{"formula": "Mg17SiZn11", "sg": "Cm", "xc": "DFT (r2SCAN)", "energy above the hull (EAH) [meV atom⁻¹]": 57, "atomisation energy per atom [eV/atom]": 1.78, "D(EF) [per eV per atom]": 0.34, "bare Sommerfeld coefficient [mJ/(mol K²)]": 23.5, "ρ_calc [g/cm³]": 3.66}
{"formula": "Pt6TiZn", "sg": "P4/mmm", "xc": "DFT (r2SCAN)", "energy above the hull (EAH) [meV atom⁻¹]": 0.0, "atomisation energy per atom [eV/atom]": 5.73, "D(EF) [per eV per atom]": 0.66, "bare Sommerfeld coefficient [mJ/(mol K²)]": 12.48, "ρ_calc [g/cm³]": 17.91, "SOC-corrected formation energy [eV/atom]": -0.680}
{"formula": "FeRu3Sc2", "sg": "R-3m", "xc": "DFT (r2SCAN)", "energy above the hull (EAH) [meV atom⁻¹]": 24, "atomisation energy per atom [eV/atom]": 5.63, "D(EF) [per eV per atom]": 0.69, "bare Sommerfeld coefficient [mJ/(mol K²)]": 9.78, "ρ_calc [g/cm³]": 7.87}
{"formula": "C12Fe8La21Sb7", "sg": "Fm-3m", "xc": "DFT (r2SCAN)", "energy above the hull (EAH) [meV atom⁻¹]": 30, "atomisation energy per atom [eV/atom]": 5.35, "D(EF) [per eV per atom]": 0.44, "bare Sommerfeld coefficient [mJ/(mol K²)]": 49.9, "ρ_calc [g/cm³]": 6.41, "SOC-corrected formation energy [eV/atom]": -0.582}